DFT-r2SCAN gives Ni6SiS2 (I4mm) a volume of the unit cell of 214.9 Å³ and a number of atoms in the cell of 18.